Task: estimate the G0W0 from r²SCAN, with spin-orbit coupling where it matters, averaged at 300 K, over all directions result for AlGeO3 (C2/m).
Answer: G₀W₀ mean hole effective mass mh* 1.44 m0